DFT results

* La5Sn2Ge in Pbam: r2SCAN ωp 1.45 eV, rms Fermi velocity ⟨v_F²⟩^(1/2) 2.25 ×10⁵ m/s, ρ0λ product 58.9 ×10⁻¹⁶ Ω m², minimum plasma frequency 1.05 eV, ωp,max 1.64 eV, figure of merit ρλ along the optimal transport axis 47.8 ×10⁻¹⁶ Ω m²
* LaY2Ru in Cmcm: r2SCAN ωp 2.46 eV, rms Fermi velocity ⟨v_F²⟩^(1/2) 2.59 ×10⁵ m/s, ρ0λ product 22.7 ×10⁻¹⁶ Ω m², minimum plasma frequency 2.08 eV, ωp,max 2.90 eV, figure of merit ρλ along the optimal transport axis 17.8 ×10⁻¹⁶ Ω m²
* Ba8Ag2P in C2/m: r2SCAN ωp 1.09 eV, rms Fermi velocity ⟨v_F²⟩^(1/2) 1.76 ×10⁵ m/s, ρ0λ product 80.8 ×10⁻¹⁶ Ω m², minimum plasma frequency 0.83 eV, ωp,max 1.46 eV, figure of merit ρλ along the optimal transport axis 46.9 ×10⁻¹⁶ Ω m²
* TiVSi in Pnma: r2SCAN ωp 3.35 eV, rms Fermi velocity ⟨v_F²⟩^(1/2) 3.18 ×10⁵ m/s, ρ0λ product 14.8 ×10⁻¹⁶ Ω m², minimum plasma frequency 2.60 eV, ωp,max 4.15 eV, figure of merit ρλ along the optimal transport axis 9.62 ×10⁻¹⁶ Ω m²
* YScSe2 in R3m: r2SCAN ωp 1.68 eV, rms Fermi velocity ⟨v_F²⟩^(1/2) 3.14 ×10⁵ m/s, ρ0λ product 57.0 ×10⁻¹⁶ Ω m², minimum plasma frequency 1.45 eV, ωp,max 1.78 eV, figure of merit ρλ along the optimal transport axis 51.3 ×10⁻¹⁶ Ω m²
* Ca2Pd5In in I4/mmm: r2SCAN ωp 3.72 eV, rms Fermi velocity ⟨v_F²⟩^(1/2) 6.37 ×10⁵ m/s, ρ0λ product 24.0 ×10⁻¹⁶ Ω m², minimum plasma frequency 3.70 eV, ωp,max 3.73 eV, figure of merit ρλ along the optimal transport axis 23.6 ×10⁻¹⁶ Ω m²
* Ba6Mg2In in Fmmm: r2SCAN ωp 2.29 eV, rms Fermi velocity ⟨v_F²⟩^(1/2) 3.39 ×10⁵ m/s, ρ0λ product 33.6 ×10⁻¹⁶ Ω m², minimum plasma frequency 1.93 eV, ωp,max 2.56 eV, figure of merit ρλ along the optimal transport axis 26.7 ×10⁻¹⁶ Ω m²
* Y2Ag3 in Fdd2: r2SCAN ωp 2.76 eV, rms Fermi velocity ⟨v_F²⟩^(1/2) 2.65 ×10⁵ m/s, ρ0λ product 18.8 ×10⁻¹⁶ Ω m², minimum plasma frequency 2.60 eV, ωp,max 2.93 eV, figure of merit ρλ along the optimal transport axis 16.3 ×10⁻¹⁶ Ω m²
* Ti5Sn3 in P63/mcm: r2SCAN ωp 2.08 eV, rms Fermi velocity ⟨v_F²⟩^(1/2) 2.20 ×10⁵ m/s, ρ0λ product 26.8 ×10⁻¹⁶ Ω m², minimum plasma frequency 1.77 eV, ωp,max 2.58 eV, figure of merit ρλ along the optimal transport axis 19.0 ×10⁻¹⁶ Ω m²
* CsAg2IrCl8 in P-1: r²SCAN+rVV10 ωp 1.11 eV, rms Fermi velocity ⟨v_F²⟩^(1/2) 1.82 ×10⁵ m/s, ρ0λ product 76.0 ×10⁻¹⁶ Ω m², minimum plasma frequency 0.57 eV, ωp,max 1.55 eV, figure of merit ρλ along the optimal transport axis 39.5 ×10⁻¹⁶ Ω m²
* CaPt2Ga2 in I4/mmm: r2SCAN ωp 4.67 eV, rms Fermi velocity ⟨v_F²⟩^(1/2) 6.79 ×10⁵ m/s, ρ0λ product 16.2 ×10⁻¹⁶ Ω m², minimum plasma frequency 4.17 eV, ωp,max 5.53 eV, figure of merit ρλ along the optimal transport axis 13.0 ×10⁻¹⁶ Ω m²
* CaPd2P in Cmcm: r2SCAN ωp 3.97 eV, rms Fermi velocity ⟨v_F²⟩^(1/2) 5.38 ×10⁵ m/s, ρ0λ product 17.6 ×10⁻¹⁶ Ω m², minimum plasma frequency 3.41 eV, ωp,max 4.45 eV, figure of merit ρλ along the optimal transport axis 15.4 ×10⁻¹⁶ Ω m²
* Ag2Se (silver selenide) in Cmcm: r2SCAN ωp 1.71 eV, rms Fermi velocity ⟨v_F²⟩^(1/2) 4.43 ×10⁵ m/s, ρ0λ product 89.8 ×10⁻¹⁶ Ω m², minimum plasma frequency 1.00 eV, ωp,max 2.24 eV, figure of merit ρλ along the optimal transport axis 54.2 ×10⁻¹⁶ Ω m²
* AgZn3 in Imm2: r2SCAN ωp 8.85 eV, rms Fermi velocity ⟨v_F²⟩^(1/2) 14.6 ×10⁵ m/s, ρ0λ product 9.42 ×10⁻¹⁶ Ω m², minimum plasma frequency 8.67 eV, ωp,max 9.06 eV, figure of merit ρλ along the optimal transport axis 9.10 ×10⁻¹⁶ Ω m²
* CaMg7Zn5 in Imm2: r2SCAN ωp 5.12 eV, rms Fermi velocity ⟨v_F²⟩^(1/2) 7.90 ×10⁵ m/s, ρ0λ product 15.8 ×10⁻¹⁶ Ω m², minimum plasma frequency 4.79 eV, ωp,max 5.66 eV, figure of merit ρλ along the optimal transport axis 13.7 ×10⁻¹⁶ Ω m²
* La8RhCu2 in C2/m: r2SCAN ωp 2.51 eV, rms Fermi velocity ⟨v_F²⟩^(1/2) 2.98 ×10⁵ m/s, ρ0λ product 24.7 ×10⁻¹⁶ Ω m², minimum plasma frequency 2.23 eV, ωp,max 2.78 eV, figure of merit ρλ along the optimal transport axis 20.6 ×10⁻¹⁶ Ω m²
* MgZrAu in P6_3/mmc: r2SCAN ωp 3.96 eV, rms Fermi velocity ⟨v_F²⟩^(1/2) 4.51 ×10⁵ m/s, ρ0λ product 15.5 ×10⁻¹⁶ Ω m², minimum plasma frequency 3.27 eV, ωp,max 5.07 eV, figure of merit ρλ along the optimal transport axis 10.5 ×10⁻¹⁶ Ω m²
* CrN (chromium nitride) in F-43m: r2SCAN ωp 5.45 eV, rms Fermi velocity ⟨v_F²⟩^(1/2) 6.22 ×10⁵ m/s, ρ0λ product 10.3 ×10⁻¹⁶ Ω m², spin polarisation of the current 4 %
* Cu5ZnAl2 in I4/mmm: r2SCAN ωp 8.15 eV, rms Fermi velocity ⟨v_F²⟩^(1/2) 11.5 ×10⁵ m/s, ρ0λ product 8.74 ×10⁻¹⁶ Ω m², minimum plasma frequency 8.02 eV, ωp,max 8.21 eV, figure of merit ρλ along the optimal transport axis 8.53 ×10⁻¹⁶ Ω m²
* HfZrMnRh in P4mm: r2SCAN ωp 3.04 eV, rms Fermi velocity ⟨v_F²⟩^(1/2) 5.36 ×10⁵ m/s, ρ0λ product 30.1 ×10⁻¹⁶ Ω m², minimum plasma frequency 2.40 eV, ωp,max 3.32 eV, figure of merit ρλ along the optimal transport axis 25.3 ×10⁻¹⁶ Ω m²
* CaPd2As in Pnma: r2SCAN ωp 2.53 eV, rms Fermi velocity ⟨v_F²⟩^(1/2) 3.36 ×10⁵ m/s, ρ0λ product 28.2 ×10⁻¹⁶ Ω m², minimum plasma frequency 1.80 eV, ωp,max 3.26 eV, figure of merit ρλ along the optimal transport axis 18.7 ×10⁻¹⁶ Ω m²
* Y2ScPd9 in P4/mmm: r2SCAN ωp 4.33 eV, rms Fermi velocity ⟨v_F²⟩^(1/2) 5.31 ×10⁵ m/s, ρ0λ product 16.2 ×10⁻¹⁶ Ω m², minimum plasma frequency 4.04 eV, ωp,max 4.47 eV, figure of merit ρλ along the optimal transport axis 15.5 ×10⁻¹⁶ Ω m²
* Ta7Ir6B8 in P6/m: r2SCAN ωp 3.08 eV, rms Fermi velocity ⟨v_F²⟩^(1/2) 3.45 ×10⁵ m/s, ρ0λ product 20.4 ×10⁻¹⁶ Ω m², minimum plasma frequency 2.07 eV, ωp,max 4.46 eV, figure of merit ρλ along the optimal transport axis 10.5 ×10⁻¹⁶ Ω m²
* BaAu2BiAs in P2_1/m: r²SCAN+rVV10 ωp 3.84 eV, rms Fermi velocity ⟨v_F²⟩^(1/2) 7.67 ×10⁵ m/s, ρ0λ product 27.2 ×10⁻¹⁶ Ω m², minimum plasma frequency 2.02 eV, ωp,max 4.62 eV, figure of merit ρλ along the optimal transport axis 18.3 ×10⁻¹⁶ Ω m²